Computed values

formula & symmetry & case & functional & result \\
\hline
Tl$_2$At$_3$ & I4$_1$/amd & - & PET-MAD-S 1.6 (machine-learned potential) & shear modulus (Hill average) 6.64 GPa; Young's modulus (Hill average) 18.00 GPa; elastic constant C11 41.67 GPa; elastic constant C12 14.10 GPa; elastic constant C13 12.51 GPa; elastic constant C33 29.25 GPa \\
GaAl2As3 & P3m1 & - & PBEsol & shear modulus (Hill average) 39.05 GPa; Young's modulus (Hill average) 99.18 GPa; elastic constant C11 129.4 GPa; elastic constant C12 49.57 GPa; elastic constant C13 34.83 GPa \\
Ga$_5$N$_3$O$_3$ & Pmm2 & - & PBEsol & shear modulus (Hill average) 47.13 GPa; Young's modulus (Hill average) 124.2 GPa; highest zone-centre vibration of the computed cell 832.6 cm⁻¹; Poisson's ratio (Hill average) 0.317; longitudinal speed of sound in a polycrystal 5.728 km/s; transverse speed of sound in a polycrystal 2.964 km/s \\
ZrLaSbO$_6$ & P312 & - & PBEsol & shear modulus (Hill average) 53.37 GPa; Young's modulus (Hill average) 141.4 GPa; elastic constant C11 247.9 GPa; elastic constant C12 127.7 GPa; elastic constant C13 94.94 GPa \\
Au$_3$CuF$_8$ & C2/m & - & rVV10 & shear modulus (Hill average) 12.62 GPa; Young's modulus (Hill average) 34.70 GPa; highest zone-centre vibration of the computed cell 466.2 cm⁻¹; Poisson's ratio (Hill average) 0.375 \\
monoclinic K2Mn2STeSe & Cm, No. 8 & - & MACE-MPA-0 (machine-learned potential) & shear modulus (Hill average) 7.73 GPa; Young's modulus (Hill average) 20.26 GPa; Poisson's ratio (Hill average) 0.311; longitudinal speed of sound in a polycrystal 2.891 km/s; transverse speed of sound in a polycrystal 1.514 km/s; elastic Debye temperature 162.2 K \\
CsPH & C2/m & at the lattice parameters of CsAsH & PET-MAD-S 1.6 (machine-learned potential) & shear modulus (Hill average) 4.60 GPa; Young's modulus (Hill average) 11.50 GPa; Poisson's ratio (Hill average) 0.250; longitudinal speed of sound in a polycrystal 2.105 km/s; transverse speed of sound in a polycrystal 1.215 km/s; elastic Debye temperature 130.3 K \\
Sn$_4$PtPd$_2$ & C2/m & - & MACE-MPA-0 (machine-learned potential) & shear modulus (Hill average) 24.66 GPa; Young's modulus (Hill average) 66.74 GPa; Poisson's ratio (Hill average) 0.353; longitudinal speed of sound in a polycrystal 3.360 km/s; transverse speed of sound in a polycrystal 1.601 km/s; elastic Debye temperature 192.0 K \\
Sr$_3$Al$_3$Ge$_2$TaO$_{14}$ & P321 & - & PBEsol & shear modulus (Hill average) 47.75 GPa; Young's modulus (Hill average) 123.6 GPa; elastic constant C11 145.3 GPa; elastic constant C12 66.38 GPa; elastic constant C13 71.81 GPa \\
HgCd$_2$PbSe$_4$ & Aem2 & - & PET-OMat-S (machine-learned potential) & shear modulus (Hill average) 6.72 GPa; Young's modulus (Hill average) 19.07 GPa; highest zone-centre vibration of the computed cell 171.0 cm⁻¹; energy relative to the I-42m order 0.330 meV/atom; Poisson's ratio (Hill average) 0.419; longitudinal speed of sound in a polycrystal 2.826 km/s \\
Cu$_2$AuAsSe$_4$ & P-42m & - & PET-OMAD-S (machine-learned potential) & shear modulus (Hill average) 21.11 GPa; Young's modulus (Hill average) 56.26 GPa; elastic constant C11 87.90 GPa; elastic constant C12 41.01 GPa; elastic constant C13 41.02 GPa; elastic constant C33 82.46 GPa \\
AgYS$_2$ & C2/m & - & PET-OMAD-S (machine-learned potential) & shear modulus (Hill average) 19.44 GPa; Young's modulus (Hill average) 52.05 GPa; Poisson's ratio (Hill average) 0.339; longitudinal speed of sound in a polycrystal 4.058 km/s; transverse speed of sound in a polycrystal 2.004 km/s; elastic Debye temperature 237.7 K \\
Zn$_3$Mg$_2$S$_4$Se & I-4m2 & - & PET-MAD-S 1.6 (machine-learned potential) & shear modulus (Hill average) 26.65 GPa; Young's modulus (Hill average) 70.32 GPa; elastic constant C11 110.5 GPa; elastic constant C12 29.40 GPa; elastic constant C13 53.77 GPa; elastic constant C33 89.50 GPa \\
K2CaCdSb2 & P-4m2 & - & PBEsol & shear modulus (Hill average) 13.16 GPa; Young's modulus (Hill average) 33.14 GPa; elastic constant C11 48.30 GPa; elastic constant C12 10.02 GPa; elastic constant C13 13.64 GPa \\
Fe2PtMn2Ni2 & C2/m & - & MACE-MPA-0 (machine-learned potential) & shear modulus (Hill average) 75.82 GPa; Young's modulus (Hill average) 194.3 GPa; Poisson's ratio (Hill average) 0.281; longitudinal speed of sound in a polycrystal 4.956 km/s; transverse speed of sound in a polycrystal 2.734 km/s; elastic Debye temperature 391.0 K \\
ScBiSbInO$_6$ & R3 & - & MACE-MPA-0 (machine-learned potential) & shear modulus (Hill average) 33.70 GPa; Young's modulus (Hill average) 84.17 GPa; elastic constant C11 144.5 GPa; elastic constant C12 61.49 GPa; elastic constant C13 13.57 GPa; elastic constant C33 78.26 GPa \\
Pt$_2$Ti$_2$GeSi & R3m & - & SevenNet-0 (machine-learned potential) & shear modulus (Hill average) 20.42 GPa; Young's modulus (Hill average) 58.59 GPa; elastic constant C11 180.5 GPa; elastic constant C12 136.2 GPa; elastic constant C13 134.6 GPa; elastic constant C33 176.2 GPa \\
Rb4Na2AsP & P-6m2 & - & PBEsol & shear modulus (Hill average) 9.09 GPa; Young's modulus (Hill average) 22.74 GPa; elastic constant C11 30.76 GPa; elastic constant C12 11.54 GPa; elastic constant C13 9.20 GPa \\
CeBaGe$_2$ & Cmcm & - & PET-OMat-S (machine-learned potential) & shear modulus (Hill average) 24.63 GPa; Young's modulus (Hill average) 60.91 GPa; Poisson's ratio (Hill average) 0.236; longitudinal speed of sound in a polycrystal 3.468 km/s; transverse speed of sound in a polycrystal 2.038 km/s; elastic Debye temperature 217.4 K \\
ZrV2WN2 & I-4m2 & - & PET-MAD-S 1.6 (machine-learned potential) & shear modulus (Hill average) 117.7 GPa; Young's modulus (Hill average) 305.1 GPa; highest zone-centre vibration of the computed cell 633.5 cm⁻¹; energy relative to the P4mm order -97.29 meV/atom; Poisson's ratio (Hill average) 0.296; longitudinal speed of sound in a polycrystal 6.555 km/s \\
Ni$_2$V & Cmcm & - & MACE-MPA-0 (machine-learned potential) & shear modulus (Hill average) 75.00 GPa; Young's modulus (Hill average) 199.5 GPa; Poisson's ratio (Hill average) 0.330; longitudinal speed of sound in a polycrystal 6.064 km/s; transverse speed of sound in a polycrystal 3.055 km/s; elastic Debye temperature 450.6 K \\
ZrSrSi$_2$O$_7$ & C2 & - & rigid-ion Morse (force field) & shear modulus (Hill average) 63.80 GPa; Young's modulus (Hill average) 167.2 GPa; Poisson's ratio (Hill average) 0.311; longitudinal speed of sound in a polycrystal 7.616 km/s; transverse speed of sound in a polycrystal 3.991 km/s; elastic Debye temperature 564.1 K \\
Sr$_2$SH$_2$ & P-3m1 & - & PET-MAD-S 1.6 (machine-learned potential) & shear modulus (Hill average) 35.29 GPa; Young's modulus (Hill average) 83.98 GPa; Poisson's ratio (Hill average) 0.190; longitudinal speed of sound in a polycrystal 5.279 km/s; transverse speed of sound in a polycrystal 3.266 km/s; elastic Debye temperature 388.6 K \\
CoFe$_7$ & R-3m & - & SevenNet-0 (machine-learned potential) & shear modulus (Hill average) 43.27 GPa; Young's modulus (Hill average) 112.3 GPa; elastic constant C11 205.7 GPa; elastic constant C12 62.05 GPa; elastic constant C13 25.77 GPa; elastic constant C33 198.4 GPa \\
rock-salt scandium mononitride & Fm-3m & - & PET-OMat-S (machine-learned potential) & shear modulus (Hill average) 152.5 GPa; Young's modulus (Hill average) 363.3 GPa; elastic constant C11 379.3 GPa; elastic constant C12 104.4 GPa; elastic constant C44 163.5 GPa; Poisson's ratio (Hill average) 0.191 \\
ThCdK$_2$Te$_2$S$_2$ & P2/m & - & PET-MAD-S 1.6+D3(BJ) (machine-learned potential) & shear modulus (Hill average) 19.08 GPa; Young's modulus (Hill average) 48.25 GPa; highest zone-centre vibration of the computed cell 280.5 cm⁻¹; Poisson's ratio (Hill average) 0.264; longitudinal speed of sound in a polycrystal 3.472 km/s; transverse speed of sound in a polycrystal 1.965 km/s \\
ZrHfMg & P2/m & 1/1 superlattice & PET-MAD-S 1.6 (machine-learned potential) & shear modulus (Hill average) 28.46 GPa; Young's modulus (Hill average) 74.36 GPa; Poisson's ratio (Hill average) 0.306; longitudinal speed of sound in a polycrystal 3.801 km/s; transverse speed of sound in a polycrystal 2.008 km/s; elastic Debye temperature 234.8 K \\
Al$_2$IrSr$_2$ & C2/m & - & MACE-MPA-0 (machine-learned potential) & shear modulus (Hill average) 20.69 GPa; Young's modulus (Hill average) 52.86 GPa; Poisson's ratio (Hill average) 0.278; longitudinal speed of sound in a polycrystal 3.601 km/s; transverse speed of sound in a polycrystal 1.998 km/s; elastic Debye temperature 220.8 K \\
Ti$_3$Zr$_2$Hf$_2$N$_7$ & R3m & - & PET-OMat-S (machine-learned potential) & shear modulus (Hill average) 144.7 GPa; Young's modulus (Hill average) 363.5 GPa; elastic constant C11 429.2 GPa; elastic constant C12 144.7 GPa; elastic constant C13 168.9 GPa; elastic constant C33 411.5 GPa \\
Na$_3$K$_3$O$_2$S & Cm & - & MACE-MPA-0 (machine-learned potential) & shear modulus (Hill average) 9.14 GPa; Young's modulus (Hill average) 23.70 GPa; highest zone-centre vibration of the computed cell 331.3 cm⁻¹; energy of mixing from K6O2S and Na6O2S in the P-31m structure -3.801 meV/atom; Poisson's ratio (Hill average) 0.296; longitudinal speed of sound in a polycrystal 4.136 km/s \\
WMoBa$_2$O$_8$ & I-4 & 1/1 superlattice & SevenNet-l3i5 (machine-learned potential) & shear modulus (Hill average) 22.58 GPa; Young's modulus (Hill average) 59.43 GPa; highest zone-centre vibration of the computed cell 865.5 cm⁻¹; Poisson's ratio (Hill average) 0.316; longitudinal speed of sound in a polycrystal 3.958 km/s; transverse speed of sound in a polycrystal 2.053 km/s \\
NiCoNbSi$_2$ & I-4m2 & - & PET-OMat-S (machine-learned potential) & shear modulus (Hill average) 88.47 GPa; Young's modulus (Hill average) 230.2 GPa; elastic constant C11 280.2 GPa; elastic constant C12 146.8 GPa; elastic constant C13 143.6 GPa; elastic constant C33 306.5 GPa \\